First-principles data

Crystal & Symmetry & Theory & Result \\
\hline
CaZn2GaAl & I-4m2, tetragonal & PBEsol+D3(BJ) & unit cell volume 178.0 Å³; number of formula units Z 2 \\
Li5CuO4 & C2/m, monoclinic & r2SCAN meta-GGA & unit cell volume (40 atoms) 381.6 Å³; volume per atom 9.540 Å³ \\
PoTe3Se8 & P2/m & rVV10 & unit cell volume (Z = 1) 347.8 Å³ \\
ReSeTe & P6_3mc, hexagonal & r2SCAN+D3(BJ) & unit cell volume 140.1 Å³; number of atoms in the cell 6 \\
ordered BaGa0.5Al3.5 & P-4m2, tetragonal & DFT (PBEsol) & unit cell volume 227.6 Å³; number of atoms in the cell 10 \\
CdGa & P-6m2, hexagonal & TPSS & unit cell volume (Z = 1) 41.10 Å³; volume per atom 20.55 Å³ \\
CrB-type NbB & Cmcm, orthorhombic & r2SCAN+SOC & unit cell volume (Z = 4) 91.35 Å³; volume per atom 11.42 Å³ \\
Sn2Ge3Pb3 & P3m1, trigonal & MACE-MPA-0 (machine-learned potential) & unit cell volume 265.9 Å³; number of atoms in the cell 8 \\